Calculated properties

formula & symmetry & functional & result \\
\hline
Li₂TlScCl₆ & R3̄, no. 148 & r2SCAN+rVV10 & nearest neighbours (Sc–Cl) 2.49 Å; nearest neighbours (Li–Cl) 2.50 Å; nearest neighbours (Tl–Cl) 3.18 Å \\
monoclinic Gd₂W₃O₁₂ & - & r²SCAN & gap slope with pressure 15.2 meV/GPa; calculated gap slope with log volume -1.15 eV; calculated least direct gap slope with log volume -0.85 eV; log moment slope with log volume 0.01; hydrostatic bulk modulus 75.6 GPa \\
Li3LuO3 & P21/m & HSE06 & calculated least direct gap 6.27 eV; calculated band gap with spin-orbit coupling 6.24 eV \\
MgTiZnIn & Pmmm, no. 47 & r²SCAN & interband ε2 (3 eV) 13; interband ε2 (5 eV) 11 \\